Experimental results

| composition | heat of fusion [eV/atom], experimental |
|---|---|
| O (γ) | 0.0023 |
| I | 0.08 |